ZnSe8 (C2) by r²SCAN+rVV10 → mass density 5.34 g/cm³, atomization energy per atom 2.66 eV atom⁻¹
BaIn2 (P4/nmm), -4.5% uniaxial strain along [110], other dimensions held by GGA-PBEsol → min. optical phonon freq. at Γ (imag. as negative) 51.93 cm⁻¹
beryllium telluride (BeTe) (F-43m), +1% uniaxial strain along [111] by GGA-PBEsol → electron effective mass m* 0.34 m_0
lithium magnesium nickel antimonide (LiMgNi$_{5}$Sb$_{2}$) (P3m1) by r²SCAN → total magnetic moment per atom 0.00 Bohr magnetons per atom
GeSiS4 (I-4) by r²SCAN → mass density 2.72 g/cm³, E$_{compound}$ − E$_{competing}$ phases 9 meV per atom, atomization energy per atom 3.97 eV atom⁻¹
1T-Ta$_{2}$CS$_{2}$ by r²SCAN → transparency bandwidth above the lowest plasmon energy 0.00 eV, width of the spectral range with hyperbolic behavior 1.14 eV, C* value in CIELAB colour space 10, L* value 59, a* (+ red, − green) -2, b* value -9
indium niobium sulfide (InNbS$_{2}$) (P-6m2) by rev-vdW-DF2 → calculated energy band gap 0.00 eV
Hf2RuC (P63/mmc) by GGA-PBE → D(E) averaged from about 0.2 eV below to about 0.2 eV above E$_{F}$ 0.621 states/eV per atom
B2 HfRu (Pm-3m) by r²SCAN → λ$_{ep}$ 0.103, conduction-electron mean free path at 300 K 52.22 nm
LiBF$_{4}$ (Cmcm) by r²SCAN+rVV10 → mass density 2.68 g/cm³, E$_{compound}$ − E$_{competing}$ phases -86 meV per atom, atomization energy per atom 5.12 eV atom⁻¹; vs measured: LiBF4 (P3121): density = 1.967 g/cm³
YHS (P-6m2) by r²SCANh → total magnetic moment per atom 0.00 Bohr magnetons per atom
delta′-NbN (P6$_{3}$/mmc) by GGA-PBE → D(E) averaged from about 0.2 eV below to about 0.2 eV above E$_{F}$ 0.199 states/eV per atom, mean carrier speed at the Fermi energy 4.469 10⁵ m/s